At the DFT-PBEsol level, GaB2Sb3 (P3m1, No. 156) shows a density of states within about 0.2 eV of the Fermi level of 0.133 states/eV per atom, a shear modulus (Hill average) of 44.81 GPa, a Young's modulus (Hill average) of 112.8 GPa, an elastic constant C11 of 136.2 GPa, an elastic constant C12 of 38.17 GPa and an elastic constant C13 of 46.01 GPa.

According to DFT (LDA), AlZn3 (R-3m) (+3% biaxial strain in the (0001) plane) has a density of states within about 0.2 eV of the Fermi level of 0.283 states/eV per atom.

At the N12 level, LuTiGe (P4/nmm, No. 129) shows a density of states within about 0.2 eV of the Fermi level of 0.931 states/eV per atom.

At the DFT (LDA) level, BeCu2PbTe4 (I-4) shows a density of states within about 0.2 eV of the Fermi level of 0.306 states/eV per atom.

At the TPSS level, tetragonal TiIr shows a density of states within about 0.2 eV of the Fermi level of 0.994 states/eV per atom and a mean Fermi velocity of 4.227 10⁵ m/s.

At the r2SCAN+SOC level, the InAu3Sn3(0001) surface (R-3, No. 148) (d_slab = 11.9 Å) shows a density of states within about 0.2 eV of the Fermi level of 0.398 states/eV per atom.

At the HSE03 level, V5Mo2 (I4/mmm, No. 139) (at 2.5 GPa) shows a density of states within about 0.2 eV of the Fermi level of 1.004 states/eV per atom.

According to DFT-PBEsol, Ba2NbS2Se2 (I4/mmm, No. 139) has a density of states within about 0.2 eV of the Fermi level of 0.518 states/eV per atom, a shear modulus (Hill average) of 30.85 GPa, a Young's modulus (Hill average) of 79.71 GPa, an elastic constant C11 of 142.4 GPa, an elastic constant C12 of 40.70 GPa and an elastic constant C13 of 27.88 GPa.